Simulation summary

## KScS$_{2}$ (No. 166)
PET-OMAD-S+D3(BJ) (machine-learned potential) results
volume of the unit cell (hexagonal axes, Z = 3): 255.5 Å³
volume per atom: 21.29 Å³

## Ti$_{2}$CoAl$_{2}$ (No. 107)
r2SCAN results
volume of the unit cell: 144.5 Å³
number of formula units Z: 2

## RbFe$_{2}$As$_{2}$ (No. 139)
PBEsol results
volume of the unit cell: 198.7 Å³
number of formula units Z: 2

## NbPtCu$_{2}$ (No. 123)
BLYP results
volume of the unit cell: 63.02 Å³
number of atoms in the cell: 4